DFT results

Formula & Space group & Theory & Total magnetic moment per formula unit [μB] \\
\hline
cubic ReRu & Pm-3m, No. 221 & PBEsol & 0.32 \\
elpasolite Cs2NaUCl6 & - & OFR2 & 3.0 \\